Calculated properties

| formula | symmetry | case | theory | remark | result |
|---|---|---|---|---|---|
| interface of In0.5Al0.5As0.0625P0.9375 with GaAs, pseudomorphic on GaAs(110) | - | - | HSE06+SOC | - | ΔEv (In0.5Al0.5As0.0625P0.9375 relative to GaAs) -0.687 eV; calculated energy gap of In0.5Al0.5As0.0625P0.9375 2.115 eV; calculated energy gap of GaAs 1.304 eV |
| Zn2Pd8Mn | C2/m | - | r2SCAN | - | bulk modulus B 164 GPa |
| La3Ir0.375Nb0.625O7 | Cmcm | random alloy | r2SCAN | - | mixing enthalpy ΔH_mix 0.0 meV atom⁻¹; mixing enthalpy interaction parameter 0.001 eV per shared site; mass per unit volume 6.69 g/cm^3; relative volume of mixing ΔV_mix/V_Vegard 0.5 % |
| Mn2Ca3Si4O14 | C2/c | for T = 600 K | r2SCAN+U | - | median heat-carrier MFP 1.5 nm; median heat-carrier speed 2.3 km/s; median τ of heat-carrying phonons 0.69 ps |
| RhAsP | P21 | - | rSCAN | doubtful | hole conductivity effective mass (directional harmonic mean) 0.489 mₑ |
| YAG (yttrium aluminium garnet) | - | substitutional N impurity at the O site (N_{O}), in the growth limit that most favours this defect | r2SCAN with HSE06 band edges | - | E_f(q = +3, EF = E_VBM) -1.35 eV; E_f(q = +2, EF = E_VBM) -0.69 eV; E_f(q = 0, EF = E_VBM) 2.41 eV; E_f(q = -1, EF = E_VBM) 5.26 eV |
| IrBa6O2 | C2/m | - | PBEsol | - | density of states within about 0.2 eV of the Fermi energy 0.702 states/eV per atom; arithmetic mean of the Voigt and Reuss shear moduli 6.59 GPa; E_VRH 16.66 GPa; isotropic Poisson ratio (VRH) 0.265; isotropic aggregate VP 2.116 km/s; transverse wave speed cT in a polycrystalline solid 1.196 km/s |
| In4TiSc3 | P4/mmm | - | r2SCAN | - | CIELAB lightness L* 74; a* 0.00; color parameter b* -1; CIE 1976 a,b chroma 1 |
| ZrCuSiAs-type ZnLaAsO | - | substitutional Mg impurity at the La site (Mg_{La}) | HSE06 | - | transition level ε(0/1-) measured from the VBM 0.01 eV; transition level ε(0/1-) measured down from the CBM 1.29 eV |
| Cs2RbPuF6 | Fm-3m | - | r2SCAN | - | energy above the ground-state hull 35 meV atom⁻¹; E_coh per atom 4.45 eV per atom; mass per unit volume 4.92 g/cm^3; heat of formation with spin-orbit effects included -3.377 eV per atom |
| Al2AuMg6 | P-62m | - | r2SCAN | - | shortest Mg–Au bond length 2.73 Å; shortest Mg–Al bond length 2.91 Å |
| Sn2NiF6 | P-3 | - | HSE06 | - | largest unsigned sphere-projected magnetic moment among nickel sites 1.76 Bohr magnetons |